DFT results

Formula	Space group	Case	Functional	Remark	Result
tetragonal dihafnium nitride (Hf2N)	#136	-	r²SCAN	-	volume 15 Å³ per atom
cubic O3PaRb	#221	temperature: 300	Boltzmann equation in PET-MAD, on a structure that the potential relaxed and DFT didn't	-	mean lattice thermal conductivity at 300 K by the Boltzmann equation in a learned potential 4.00 W/(m K); lattice thermal conductivity in its best direction at 300 K by the Boltzmann equation in a learned potential 4.00 W/(m K); lattice thermal conductivity in its worst direction at 300 K by the Boltzmann equation in a learned potential 4.00 W/(m K); ratio of the best direction's lattice thermal conductivity to the worst's at 300 K by the Boltzmann equation in a learned potential 1.00; mean lattice thermal conductivity with one isotope of each element at 300 K by the Boltzmann equation in a learned potential 4.00 W/(m K); mean width of the phonons, as a share of their frequency, at 300 K by the Boltzmann equation in a learned potential 6.49 %
orthorhombic O6TaV2	#38	-	r2SCAN+U	-	calculated least direct gap 0.38 eV; calculated band gap with spin-orbit coupling 0.38 eV
monoclinic Na2O6Rb3Re	#12	-	r2SCAN + SOC	-	valence spin splitting 0.00 meV; valence spin splitting coefficient α 0.00 eV Å; conduction spin splitting 0.00 meV; conduction spin splitting coefficient α 0.00 eV Å
monoclinic CoKNi2O6	#12	-	r2SCAN+U	-	volume 13 Å³ per atom
Tl6SCl4	P4/mnc	-	r2SCAN+rVV10	-	quadrupole coupling size (Cl) 1.94 MHz; highest NQR line (Cl) 1.09 MHz
tetragonal B2Ru5Sc2Si	#127	-	r²SCAN	-	reflectance (450 nm) 42 %; reflectance (550 nm) 39 %; reflectance (633 nm) 44 %; reflectance (650 nm) 43 %
tetragonal Co2La2O3S2	#139	-	r²SCAN	-	shear modulus 47 GPa; Young's modulus 123 GPa
monoclinic RbScSnTe3	#11	-	r2SCAN+rVV10	-	energy above hull 9 meV/atom; cohesive energy 3.74 eV/atom; density 4.88 g/cm³; formation energy with spin-orbit coupling -1.060 eV/atom
Na2CeAcSe4	P2/m	-	HSE06	-	calculated least direct gap 2.97 eV
monoclinic SbSe2	#12	-	r2SCAN + SOC	The undoped crystal's own electrons and holes change the coefficient by 10 μV/K or more up to 10¹⁹ per cm³ at 900 K, and the second set's often at heavier doping and lower temperature too. Those values hang on the gap, and on giving electrons and holes the same relaxation time. r2SCAN usually makes a gap too narrow. HSE06 gives these bands a gap of 1.14 eV	undoped Seebeck coefficient (best conducting, 600 K) -506 μV/K; undoped Seebeck coefficient (best conducting, 900 K) -398 μV/K; undoped Seebeck coefficient (second, 600 K) 246 μV/K; undoped Seebeck coefficient (second, 900 K) 214 μV/K; undoped Seebeck coefficient (third, 600 K) 52 μV/K; undoped Seebeck coefficient (third, 900 K) 59 μV/K
orthorhombic AuPdRhSn	#47	-	r²SCAN	-	unscreened plasma energy of free electrons 2.64 eV; least unscreened plasma energy over polarisations 2.20 eV; plasmonic quality −ε1/ε2 at 633 nm 0.16; sunlight absorbed by an opaque piece 40 %; daylight through a 10 nm film 24 %; width of hyperbolic range 0.00 eV
monoclinic Al31Ge16S16Sb	#3	-	r2SCANh	-	calculated band gap with spin-orbit coupling 1.36 eV; density 3.11 g/cm³; energy above competing phases 75 meV/atom
orthorhombic ordered Cd0.25Mg0.75Te	#25	-	HLE17	-	hole mass (harmonic mean over directions) 0.498 m_e; median energy of the optical transitions 5.623 eV
triclinic Ba6Co5O24Si6Zn	#1	-	r2SCAN+U shifted to the HSE06 gap	-	onset of direct absorption at 1 per μm 4.70 eV; calculated onset above band gap 0.27 eV; onset of direct absorption at 10 per μm 6.18 eV; direct absorption at 589 nm 0.00 per μm; efficiency of an ideal solar cell 0.5 μm thick by direct absorption 0.0 %
cubic AlP(110)/triclinic HfZrO4(001) [baddeleyite (001)] junction	-	-	r2SCAN+rVV10	-	work of separation 1.33 J/m²; shortest distance across 1.77 Å; interface dipole -0.12 eV
Y2Pt10Zn3Ga	Amm2	-	PBEsol	-	formation energy -0.8 eV per atom
hcp elemental silver	-	-	r²SCAN	-	formation energy 0.0 eV per atom
trigonal yttrium trifluoride (YF3)	#165	F_i, in the growth that favours it most	r2SCAN with HSE06 band edges	-	formation energy with Fermi level in mid gap -0.33 eV
tetragonal CaNPSr2	#123	-	r2SCAN + SOC	The undoped crystal's own electrons and holes change the coefficient by 10 μV/K or more up to 10¹⁹ per cm³ at 900 K, and the second set's often at heavier doping and lower temperature too. Those values hang on the gap, and on giving electrons and holes the same relaxation time. r2SCAN usually makes a gap too narrow. HSE06 gives these bands a gap of 1.06 eV	undoped conductivity over relaxation time (600 K) 0.0053 ×10¹⁸ per Ω m s; undoped conductivity over relaxation time (900 K) 0.084 ×10¹⁸ per Ω m s
monoclinic K3MnTe6Zr2	#12	-	r2SCAN+rVV10	-	energy above hull 28 meV/atom; cohesive energy 3.86 eV/atom; density 4.89 g/cm³; formation energy with spin-orbit coupling -1.081 eV/atom
Mg2NbGa4	I4/mmm	-	r²SCAN	-	wavelength (dip in reflectance) 620 nm; reflectance (dip in reflectance) 45 %
monoclinic barium tetrafluoroborate (Ba(BF4)2)	#12	Na_Ba	r2SCAN with HSE06 band edges	further charges may be stable	unpaired electrons (charge 0) 1; unpaired electrons (charge -1) 0.00
rhombohedral Ba3S6ScY	#167	-	r2SCAN+rVV10	-	mean on site force constant (Ba) 73 N/m; mean on site force constant (Y) 145 N/m; mean on site force constant (Sc) 149 N/m; mean on site force constant (S) 94 N/m